DFT results

AgCuZnSnTe4 (space group I-4) / the study of doping limits (r2SCAN+rVV10, against HSE06's band edges) / p-type pinning energy relative to the VBM -0.04 eV / n-type doping limit below the CBM 0.562 eV